Calculated properties

At the PBEsol+DMFT level, orthorhombic RuNi5 [Amm2] shows a Sommerfeld coefficient of 66.36 mJ/(mol K²).
At the r2SCAN+U level, cubic BaCu3Rh4O12 [Im-3] shows a convex hull distance ΔE_hull of 56 meV per atom, a DOS at EF of 0.33 per eV per atom, a band-structure Sommerfeld coefficient γ_band of 15.6 mJ/(mol K²) and a mass density of 7.30 g/cm^3.
According to DFT (r2SCAN), tetragonal Y2MgRh [P4/mmm] has a convex hull distance ΔE_hull of 45 meV per atom, an atomisation energy per atom of 4.34 eV per atom, a DOS at EF of 0.71 per eV per atom, a band-structure Sommerfeld coefficient γ_band of 6.72 mJ/(mol K²) and a mass density of 5.27 g/cm^3.
According to DFT (r2SCAN), Ag2Au8In [C2/m] has a convex hull distance ΔE_hull of 32 meV per atom, an atomisation energy per atom of 3.29 eV per atom, a DOS at EF of 0.27 per eV per atom, a band-structure Sommerfeld coefficient γ_band of 6.9 mJ/(mol K²), a mass density of 15.38 g/cm^3 and a ΔEf with SOC of -0.062 eV per atom.